Q: What does r2SCAN give for Ti4Pd2N (Fd-3m)?
A: The magnetisation is 0.14 T and the spin polarisation at Fermi level is 27 %.

Q: What does HSE06 give for Ti_Hf in ordered Hf0.5Zr0.5O2 (Pc) (ordered arrangement of the alloy atoms) (remark: the host may rearrange around Ti_Hf(+2))?
A: The net spin moment (charge +2) is 2 μB.